Calculated properties

Q: What does LDA give for Pb2SeTe [Pmn21, No. 31]?
A: The unit-cell volume is 239.5 Å³ and the number of formula units Z is 2.

Task: estimate the r2SCAN+SOC result for ZnCd4S2Se3 [Imm2, No. 44].
Answer: unit-cell volume 521.0 Å³ and number of atoms in the cell 20

Q: What does HSE12s give for Ti2TaMoCu2 [P4mm]?
A: The unit-cell volume (Z = 1) is 90.53 Å³.

Task: estimate the r2SCAN result for CdZn2Mg3O6 [P31m, No. 157].
Answer: unit-cell volume 149.7 Å³, number of atoms in the cell 12 and volume per atom 12.48 Å³

Q: What does PET-OMAD-S (machine-learned potential) give for defect chalcopyrite Ga2CdSe4?
A: The unit-cell volume (14 atoms) is 353.8 Å³.

Q: What does PBEsol give for Sc2Ti2Ge2N [I4/mmm]?
A: The unit-cell volume (Z = 2) is 224.5 Å³.

Q: What does Stillinger-Weber (force field) give for Zn5SSe3Te [Imm2, No. 44]?
A: The unit-cell volume is 469.1 Å³ and the number of atoms in the cell is 20.

Task: estimate the PET-OMat-S (machine-learned potential) result for Ni2GeSi [Pmn21, No. 31].
Answer: unit-cell volume 102.9 Å³, number of atoms in the cell 8 and volume per atom 12.87 Å³

Q: What does r2SCAN give for Al2RhLi [Cmcm, No. 63]?
A: The unit-cell volume (Z = 4) is 216.2 Å³.

Task: estimate the r2SCAN result for Au4SrRb [P6/mmm, No. 191].
Answer: unit-cell volume 167.9 Å³ and number of atoms in the cell 6

Q: What does r2SCAN+rVV10 give for OsCsHCl6 [P-1, No. 2]?
A: The unit-cell volume (9 atoms) is 221.8 Å³ and the volume per atom is 24.65 Å³.

Task: estimate the r2SCAN result for Ta3Te2 [I4/mmm, No. 139].
Answer: unit-cell volume 231.1 Å³ and number of formula units Z 2